SrSb3 (C2/m) was studied in r2SCAN+rVV10, where its bare Drude plasma energy equals 2.05 eV, its unscreened plasma energy (minimum over polarisation directions) equals 1.31 eV, its lowest-energy plasmon equals 13.67 eV, its absorptance averaged over the solar spectrum in the opaque limit equals 54 %, its daylight transmission at 10 nm thickness equals 19 % and its width of the energy range where the principal components of Re ε differ in sign equals 0.00 eV.
Sc4Sb2AsSe (#10) was studied in DFT-r2SCAN, where its bare Drude plasma energy equals 3.54 eV, its unscreened plasma energy (minimum over polarisation directions) equals 3.41 eV, its lowest-energy plasmon equals 16.62 eV, its absorptance averaged over the solar spectrum in the opaque limit equals 59 %, its daylight transmission at 10 nm thickness equals 37 % and its width of the energy range where the principal components of Re ε differ in sign equals 0.00 eV.